First-principles data

LiGeTaO5 [Cc] by r²SCAN -> calculated energy band gap 3.9 eV
RbHTe [P4mm] by r²SCAN -> average volume per atom 32 Å^3/atom
Nd2O4 [C2/m] by r²SCAN -> density 6.79 g/cm^3, signed distance to the hull of all other phases (positive above) 85 meV atom⁻¹
AgAcO2 [R-3m] by HSE -> calculated energy band gap 4.0 eV
Ba2NH [R-3m] by PET-OMAD-S (machine-learned potential) -> formation energy per atom -0.6 eV per atom
B2 RhLu by r²SCAN+rVV10 -> net magnetization 0.0 Bohr magnetons per atom
TiTaRe2 [P4mm] by PET-OMat-S (machine-learned potential) (remark: without LO-TO splitting) -> highest Γ-point phonon frequency 297 cm⁻¹
Ag3BaGe2 [P6/mmm] by r²SCAN -> net magnetization 0.0 Bohr magnetons per atom
TaHfSe4 [C2/m], isolated sheet, 1 layer by PBE+D3(BJ) -> cleaving energy 0.5 J/m2
InAg2Ti [Fm-3m] by DFT-LDA -> density of states within about 0.2 eV of the Fermi energy 0.571 states/eV per atom, average band velocity magnitude at E_F 3.865 10⁵ m/s, G_Hill 28.37 GPa, Hill-averaged Young's modulus 79.52 GPa, elastic tensor component C11 137.9 GPa, elastic tensor component C12 133.1 GPa
Ra3Ba2Ge3 [I4cm] by r²SCAN -> density 6.05 g/cm^3, signed distance to the hull of all other phases (positive above) 29 meV atom⁻¹, cohesive energy (E_coh) 3.05 eV per atom, electronic density of states at the Fermi level N(E_F) 0.40 per eV per atom
SnHfO4 [Cmmm] by r²SCAN -> static dielectric constant κ 16